Simulation summary

Formula; Space group; System; Theory; Remark; Result
orthorhombic IrHoSi; Pnma, orthorhombic; -; r2SCAN; -; "V_zz at the Si nucleus 1.83 ×10²¹ V/m²; asymmetry parameter η of the Si EFG tensor 0.05"
tetragonal Sn4Co4ScGe2; I-42m, tetragonal; -; r2SCAN; -; "magnitude of e²qQ/h at the Ge site 83.5 MHz; highest NQR transition frequency for Ge 13.7 MHz"
orthorhombic Ag3Cl5F; Imm2, orthorhombic; -; r2SCAN+D3(BJ); -; average distance d_avg from Cl to the 2 nearest atoms 2.441 Å
ScZr2Pt2; P4/mbm; -; r2SCAN; -; "elastic modulus c11 192 GPa; elastic modulus c12 139 GPa; elastic modulus c13 120 GPa; elastic modulus c33 203 GPa; elastic modulus c44 49.9 GPa; elastic modulus c66 57.9 GPa"
TaCo2Ni; P4/mmm; -; r2SCAN; -; "d ln M/d ln V 1.90; K 250 GPa"
cubic CrAg2O4; Fd-3m, cubic; -; r2SCAN shifted to the HSE06 gap; -; "α_dir(589 nm) 0.00 per μm; ideal solar conversion efficiency of a 0.5 micron thick PV cell without phonon-assisted absorption 12.6 %"
tetragonal AuSrF4; I4/mcm, tetragonal; O atom occupying a F lattice site, substitution level 1/16; PBEsol; -; N(E) within ~0.4 eV of E_F 0.354 states/eV per atom
tetragonal Co2Fe5; I4/mmm, tetragonal; -; r2SCAN; -; B_0 195 GPa
monoclinic CrAgP2Se6; C2, monoclinic; -; r2SCAN+rVV10; -; enthalpy of formation -0.4 eV per atom
Ca3HfSnO7; I4mm; -; MACE-MPA-0 (machine-learned potential); -; cell volume per atom 14 Å^3/atom
RbZnPuSe3; Cmcm; -; r2SCAN+rVV10 shifted to the HSE06 gap; -; "theoretical absorption onset relative to the band gap 0.58 eV; direct absorption onset at α = 10 μm⁻¹ 2.76 eV; α_dir(589 nm) 0.00 per μm; ideal solar conversion efficiency of a 0.5 micron thick PV cell without phonon-assisted absorption 9.7 %"
tetragonal ZnNi3La2Ge4; P-4m2, tetragonal; -; r2SCAN; -; "nearest-neighbour Ni–Ge distance 2.40 Å; nearest-neighbour Zn–Ge distance 2.51 Å; nearest-neighbour La–Ge distance 3.19 Å"
tetragonal AlGaAg2Te4; I-4, tetragonal; Mg atom occupying an Al lattice site; r2SCAN+rVV10 with HSE06 band edges; -; "(−/0) charge transition level above the VBM 0.05 eV; (−/0) charge transition level below the CBM 1.59 eV"
Ni2Ta9S6; P-62m; dilute Al solute; r2SCAN; "it replaces Ni; with a chemical potential of -0.58 eV for the replaced atom"; E_sol relative to the pure solute element -0.02 eV
K2PbI2F2; I4/mmm; -; r2SCAN; -; r2SCAN gap without SOC 3.40 eV
triclinic InTlP2S6; P-1, triclinic; -; r2SCAN+rVV10; -; electron band mass 0.83 mₑ
CsCl-type TmTl(100)/monoclinic Ga2O3(100); -; -; r2SCAN+rVV10 with HSE06 band edges; "this method failed a lab check: a barrier's change between two metals on one substrate; 4f levels left out"; Schottky barrier height for holes 4.17 eV
Y2Ga5Al; I4/mmm; -; r2SCAN; -; DOS at E_F 0.43 per eV per atom
monoclinic TiNaO2; C2/m, monoclinic; -; r2SCAN+U; -; "elastic modulus c44 45.0 GPa; elastic modulus c55 53.9 GPa; elastic modulus c66 117 GPa; elastic modulus c15 0.3 GPa; elastic modulus c25 -3.3 GPa; elastic modulus c35 -3.8 GPa"
tetragonal ZnNi9V2; P4/mmm, tetragonal; -; r2SCAN; -; "spectral reflectance R(λ) at 450 nm 70 %; spectral reflectance R(λ) at 550 nm 70 %; spectral reflectance R(λ) at 633 nm 69 %; spectral reflectance R(λ) at 650 nm 70 %"
orthorhombic AlOCl; Pca2_1, orthorhombic; for T = 600 K; r2SCAN+rVV10; -; "wavenumber below which vibrational modes carry 50% of the heat current 272 1/cm; wavenumber below which vibrational modes carry 90% of the heat current 444 1/cm"
orthorhombic Ta2NpN4; Cmcm, orthorhombic; -; HSE06; -; theoretical band gap E_g 0.0 eV
rhombohedral Cd3HgCl8; R-3m, rhombohedral; O atom occupying a Cl lattice site, 18h site at (0.16, 0.84, 0.58), in equilibrium with the host's decomposition products; r2SCAN+rVV10 with HSE06 band edges; -; "formation energy at the VBM for charge state +2 0.92 eV; formation energy at the VBM for charge state +1 0.96 eV; formation energy at the VBM for charge state 0 2.12 eV; formation energy at the VBM for charge state -1 3.79 eV"
rhombohedral Mn3LaBa4O12; R-3m, rhombohedral; -; r2SCAN+U; -; DOS at E_F 0.50 per eV per atom